Computed values

compound, symmetry, functional, result, measured
monoclinic VSbO4, #15, r²SCAN, crystallographic density Dx 4.94 g/cm³; cohesive energy Ec 5.11 eV per atom, VSbO4 (P42/mnm): density = 5980 kg/m³
Na2AuBi, F-43m, r²SCAN, crystallographic density Dx 8.22 g/cm³; E_hull (compound itself excluded from the hull) 83 meV/atom; cohesive energy Ec 2.33 eV per atom; N(EF) 0.11 per eV per atom, -
rhombohedral Gd4C2H2Se, #160, r²SCAN, crystallographic density Dx 8.04 g/cm³; E_hull (compound itself excluded from the hull) 66 meV/atom; cohesive energy Ec 5.12 eV per atom, -
trigonal Ta2CSe2, #156, r2SCAN+rVV10, crystallographic density Dx 10.28 g/cm³; E_hull (compound itself excluded from the hull) -75 meV/atom; cohesive energy Ec 6.88 eV per atom; N(EF) 0.02 per eV per atom, -
tetragonal MgHgO2, #115, GGA-PBEsol, crystallographic density Dx 7.372 g/cm³; mean NN distance 2.050 Å; a 3.406 Å; lattice constant c 4.988 Å; average of the 4 shortest interatomic distances from the Hg site 2.258 Å, -
monoclinic KLuBr4, #13, r²SCAN, crystallographic density Dx 4.02 g/cm³; E_hull (compound itself excluded from the hull) 26 meV/atom; cohesive energy Ec 3.79 eV per atom, -
trigonal Ir3Zn2Ge, #164, r²SCAN, crystallographic density Dx 15.83 g/cm³; cohesive energy Ec 4.95 eV per atom; N(EF) 0.18 per eV per atom, -
monoclinic NaAlCrF6, #7, GGA-PBEsol, crystallographic density Dx 3.37 g/cm³, -